When ScMg2 (space group Cmcm) is calculated with DFT-PBEsol, the calculated energy band gap is 0.00 eV.